Simulation summary

We ran PBEsol+DMFT on anti-CdI2-type dititanium monoxide (Ti2O) (uniaxial strain ∥ [0001]: +1%) and found that its electronic heat capacity coefficient γ is 3.036 mJ/(mol K²).

We ran PBEsol+DMFT on intermetallic NbCoGa2 (P4/mmm) (uniaxial strain ∥ [100]: -1%) and found that its electronic heat capacity coefficient γ is 9.832 mJ/(mol K²).

When intermetallic W3Cr5 (P4/mmm) is calculated with PBEsol+DMFT, the electronic heat capacity coefficient γ is 14.104 mJ/(mol K²).

When intermetallic TiAgGa (P6_3/mmc) (+1% (0001) biaxial strain) is calculated with PBEsol+DMFT, the electronic heat capacity coefficient γ is 10.215 mJ/(mol K²).